Calculated properties

LaAcCu2Te4 [C2/m] was studied in PBEsol, where its net magnetization equals 0.00 Bohr magnetons per atom.
Within r2SCAN, Sr2ZnP2 [Ibam] is found to have a net magnetization of 0.00 Bohr magnetons per atom.
Within r2SCAN, CeCdN2 [R-3m] is found to have a net magnetization of 0.00 Bohr magnetons per atom.
monoclinic niobium boride (NbB3) [No. 12] was studied in r2SCAN, where its net magnetization equals 0.00 Bohr magnetons per atom.
ilmenite-type ZnTiO3 [R-3] was studied in r2SCANh, where its net magnetization equals 0.00 Bohr magnetons per atom.
Within r2SCAN, monoclinic CaSnP2Se6 [No. 4] is found to have a net magnetization of 0.00 Bohr magnetons per atom.
Within r2SCAN+rVV10, GaSn3F9 [R-3] is found to have a net magnetization of 0.00 Bohr magnetons per atom.
Within r2SCAN+D4, monoclinic Ta2O4(TeO3) [No. 5] is found to have a net magnetization of 0.00 Bohr magnetons per atom.
Within r2SCAN+rVV10, Sr3PtZn2Ge3 [P-6m2] (remark: the magnetic order is undecided) is found to have a net magnetization of 0.00 Bohr magnetons per atom.
Within r2SCAN, Heusler Ru2NbAl is found to have a net magnetization of 0.00 Bohr magnetons per atom.
Within r2SCAN+rVV10, LiBiI [R-3m] is found to have a net magnetization of 0.00 Bohr magnetons per atom.
rhombohedral Sr2BN2Cl [No. 166] was studied in r2SCAN+rVV10, where its net magnetization equals 0.00 Bohr magnetons per atom.
Within r2SCAN, tetragonal titanium molybdenum hydride (Ti2Mo3H2) [No. 139] is found to have a net magnetization of 0.00 Bohr magnetons per atom.
Within r2SCAN, orthorhombic potassium lithium copper sulfide (K3Li2CuS3) [No. 59] is found to have a net magnetization of 0.00 Bohr magnetons per atom.
orthorhombic chromium manganese boride (CrMnB8) [No. 18] was studied in PBE, where its net magnetization equals 0.00 Bohr magnetons per atom.
Ti2AuN MAX phase was studied in r2SCAN+rVV10, where its net magnetization equals 0.00 Bohr magnetons per atom.
Within r2SCAN+rVV10, face-centered cubic Pb is found to have a net magnetization of 0.00 Bohr magnetons per atom.
Within HSE06, rhombohedral lithium uranium telluride (LiUTe2) [No. 166] is found to have a net magnetization of 0.75 Bohr magnetons per atom.
Within r2SCAN, Ba3In2O6 [I4/mmm] is found to have a net magnetization of 0.00 Bohr magnetons per atom.
orthorhombic Ca3C3S [No. 39] was studied in BEEF-vdW, where its net magnetization equals 0.00 Bohr magnetons per atom.
orthorhombic calcium cadmium arsenide (Ca2CdAs2) [No. 36] was studied in HSEsol, where its net magnetization equals 0.00 Bohr magnetons per atom.
The (001) surface of FeCo2 [Cmcm] (10.2 Å film) was studied in vdW-DF-cx, where its net magnetization equals 1.86 Bohr magnetons per atom.
Li3AsF6 [P-1] was studied in r2SCAN, where its net magnetization equals 0.00 Bohr magnetons per atom.
Cu2ZnTiS4 [Pmn21] was studied in r2SCAN, where its net magnetization equals 0.00 Bohr magnetons per atom.